DFT results

| crystal | space group | case | theory | remark | net moment [μB/atom] |
|---|---|---|---|---|---|
| cubic CrIn | Fd-3m | - | r²SCAN | - | 0.00 |
| orthorhombic V3Rh2Pt3 | Immm | - | r²SCAN | - | 0.00 |
| FePd4 | I4/m | spins parallel | GGA-PBEsol | - | 0.89 |
| V2Si4O11 | P-1 | - | r2SCAN+U | - | 0.00 |
| hexagonal NpIr3B2 | P6/mmm | - | r²SCAN | - | 0.64 |
| monoclinic TiCo6Zn5 | P2/m | - | r²SCAN | - | 0.00 |
| orthorhombic BaLu2O4 | Pnma | - | r²SCAN | - | 0.00 |
| orthorhombic copper selenate | Pnma | - | r2SCAN+U+rVV10 | - | 0.00 |
| LiCuO2 | P21/c | - | r2SCAN+U+rVV10 | - | 0.00 |
| rhombohedral In3S | R-3m | - | r2SCAN+rVV10 | - | 0.00 |
| orthorhombic copper molybdate | Cmcm | +0.8% [100] uniaxial strain | r²SCAN | - | 0.17 |
| tetragonal NaFeCoAs2 | I-4m2 | - | r²SCAN | - | 0.00 |
| tetragonal Hf2GaAs3 | P-4m2 | - | r2SCAN+rVV10 | - | 0.00 |
| orthorhombic Ba4ZnScOsMoO12 | Pmmn | - | r2SCAN+U+rVV10 | - | 0.00 |
| orthorhombic Y4PdGa3 | Pmm2 | - | r²SCAN | - | 0.00 |
| cubic VCrCoSi | F-43m | - | r²SCAN | - | 0.00 |
| hexagonal Sr3CoN3 | P6_3/m | - | r²SCAN | - | 0.00 |
| hexagonal Ba3SnN | P6_3/mmc | - | r2SCANh | the magnetic order is undecided | 0.18 |
| monoclinic NaWCl6 | C2/c | - | r2SCAN+U+rVV10 | - | 0.00 |
| monoclinic Ti8AlSb2 | C2/m | - | r²SCAN | - | 0.00 |
| triclinic CuGa2SeS3 | P1 | - | r²SCAN | - | 0.14 |
| half-Heusler ZrCoSb | F-43m | - | r2SCAN+rVV10 | - | 0.00 |
| rhombohedral Ag6NiBr12 | R-3 | - | r2SCAN+U+rVV10 | - | 0.00 |
| monoclinic Y8NiAg2 | Cm | - | r²SCAN | - | 0.11 |